First-principles data

B8 BaO by rigid-ion Morse (force field) → conventional cell volume 83.54 Å³, number of formula units Z 2
sodium yttrium carbide (NaYC) (I4/mmm) by r²SCAN → conventional cell volume 275.5 Å³, number of formula units Z 4